{"formula": "Ta12Sn3Bi", "sg": "Pmmm, #47", "xc": "r2SCAN", "average volume of tantalum atoms by Bader partitioning [Å³]": 17.7, "average volume of tin atoms by Bader partitioning [Å³]": 21.1, "average volume of bismuth atoms by Bader partitioning [Å³]": 23.1}